| formula | space group | case | theory | remark | result |
|---|---|---|---|---|---|
| Y1.25Lu3.75Ge3 | P6_3/mcm | random alloy | r2SCAN meta-GGA | - | ΔH_mix 5.7 meV atom⁻¹; symmetric Margules parameter W 0.049 eV per shared site; ρ_calc 8.75 g/cm^3; volume expansion relative to Vegard's rule 0.1 % |
| CaMo0.5Mn0.5O3 | Pnma | random alloy | r²SCAN+U | - | ΔH_mix -37.1 meV atom⁻¹; symmetric Margules parameter W -0.743 eV per shared site; spin magnetisation per atom 0.00 μB/atom; ρ_calc 4.67 g/cm^3; volume expansion relative to Vegard's rule 4.5 % |
| Cd0.944Pb0.056Se | P6_3mc | random alloy | r²SCAN+rVV10 | - | ΔH_mix 13.7 meV atom⁻¹; symmetric Margules parameter W 0.523 eV per shared site; ρ_calc 5.67 g/cm^3; volume expansion relative to Vegard's rule -0.1 % |
| Hf0.741Zr0.259Se2 | P-3m1 | random alloy | r²SCAN+rVV10 | - | ΔH_mix 0.3 meV atom⁻¹; symmetric Margules parameter W 0.005 eV per shared site; ρ_calc 6.86 g/cm^3; volume expansion relative to Vegard's rule 0.0 % |
| Sn0.625Mn0.375S | Pnma | random alloy | r²SCAN+rVV10 | The cell didn't keep the structure that is given, since its atoms moved up to 1.2 Å from their sites and it was strained by 8%, so its values are those of a distorted form | ΔH_mix 96.7 meV atom⁻¹; symmetric Margules parameter W 0.825 eV per shared site; spin magnetisation per atom 0.00 μB/atom; ρ_calc 4.54 g/cm^3; volume expansion relative to Vegard's rule 8.5 % |
| Ge0.733Pt0.267Te | R3m | random alloy | r²SCAN+rVV10 | - | ΔH_mix 40.7 meV atom⁻¹; symmetric Margules parameter W 0.416 eV per shared site; ρ_calc 7.98 g/cm^3; volume expansion relative to Vegard's rule -4.7 % |
| In0.375Ga0.625Se | P-6m2 | random alloy | r²SCAN+rVV10 | - | ΔH_mix 12.3 meV atom⁻¹; symmetric Margules parameter W 0.105 eV per shared site; ρ_calc 5.21 g/cm^3; volume expansion relative to Vegard's rule 0.4 % |
| B0.923Ga0.077N | F-43m | random alloy | r2SCAN meta-GGA | - | ΔH_mix 110.9 meV atom⁻¹; symmetric Margules parameter W 3.124 eV per shared site; ρ_calc 3.90 g/cm^3; volume expansion relative to Vegard's rule 0.5 % |
| GaN0.967P0.033 | P6_3mc | random alloy | r2SCAN meta-GGA | - | ΔH_mix 32.4 meV atom⁻¹; symmetric Margules parameter W 2.008 eV per shared site; ρ_calc 6.03 g/cm^3; volume expansion relative to Vegard's rule 0.0 % |
| Sr0.65Ba0.35WO4 | I41/a | random alloy | r2SCAN meta-GGA | - | ΔH_mix 6.4 meV atom⁻¹; symmetric Margules parameter W 0.168 eV per shared site; ρ_calc 6.33 g/cm^3; volume expansion relative to Vegard's rule 0.1 % |
| Cd0.743Ge0.257Te | F-43m | random alloy | r²SCAN+rVV10 | The cell didn't keep the structure that is given, since its atoms moved up to 1.1 Å from their sites, so its values are those of a distorted form | ΔH_mix -10.3 meV atom⁻¹; symmetric Margules parameter W -0.108 eV per shared site; ρ_calc 5.69 g/cm^3; volume expansion relative to Vegard's rule -4.6 % |
| Y0.5La0.5CoO3 | Pnma | random alloy | r²SCAN+U | - | ΔH_mix 28.3 meV atom⁻¹; symmetric Margules parameter W 0.566 eV per shared site; spin magnetisation per atom 0.00 μB/atom; ρ_calc 6.35 g/cm^3; volume expansion relative to Vegard's rule 4.3 % |